Calculated properties

Calculations on the point defect v_Ga (q = 0) in CuAu-ordered InGaP2 (P-4m2, #115) (gallium chemical potential at its upper limit) with r²SCAN yield a unrelaxed formation energy of 4.95 eV.

Calculations on the point defect v_Se (q = 0) in Ag2InBSe4 (I-4, #82) (selenium chemical potential at its upper limit) with r²SCAN yield a unrelaxed formation energy of 3.69 eV and a change of net moment of 0.0 μB.

With r²SCAN+rVV10, we obtain for a neutral Se vacancy in WSeS (P-3m1) (site 2d at 1/3 2/3 0.44, Se-rich) a unrelaxed formation energy of 3.07 eV and a change of net moment of 0.0 μB.

Calculations on the point defect v_Se (q = 0) in Bi8Se3 (R-3m, #166) (Se-rich growth conditions, 6c site at fractional coordinates (0, 0, 0.28)) with r²SCAN+rVV10 (remark: ends as Bi on Se's site beside a vacancy of Bi) yield a unrelaxed formation energy of 2.40 eV and a change of net moment of 0.0 μB.

With r²SCAN, we obtain for the point defect v_Ga (q = 0) in GaSiO3 (P-31m, #162) (gallium chemical potential at its upper limit) a unrelaxed formation energy of 7.96 eV.

Calculations on the point defect v_Ni (q = 0) in δ-Ni3Sb (Wyckoff position 2a at (0.25, 0.25, 0.18), Ni-rich limit) with r²SCAN yield a unrelaxed formation energy of 0.22 eV and a change of net moment of 0.0 μB.

Calculations on the point defect v_O (q = 0) in Sr3Ga2O6 (I4/mmm, #139) (8g position, fractional coordinates 0, 0.5, 0.08, O-rich chemical potential) with r²SCAN yield a unrelaxed formation energy of 4.86 eV and a change of net moment of 0.0 μB.

With r²SCAN+rVV10, we obtain for the point defect v_P (q = 0) in Ba4SiP4 (P-43n, #218) (Wyckoff position 24i (0.1, 0.35, 0.61), P-rich limit) a unrelaxed formation energy of 3.12 eV and a change of net moment of 1 μB.

Calculations on a neutral Zr vacancy in ZrCu4Ag (F-43m) (Zr-rich) with r²SCAN yield a unrelaxed formation energy of 2.85 eV and a change of net moment of 0.0 μB.

Calculations on the point defect v_Na (q = 0) in NaCuTe (P4/nmm, #129) (sodium chemical potential at its upper limit) with r²SCAN yield a unrelaxed formation energy of 1.50 eV.

With r²SCAN, we obtain for a neutral Se vacancy in Nb2Se3 (P21/m) (site 2e at 0.73 0.25 0.01, Se-rich) a unrelaxed formation energy of 3.34 eV and a change of net moment of 0.0 μB.

Calculations on the point defect v_Ru (q = 0) in Nb5Ru4Si4 (I4/m, #87) (ruthenium chemical potential at its upper limit) with r²SCAN yield a unrelaxed formation energy of 2.67 eV and a change of net moment of 0.0 μB.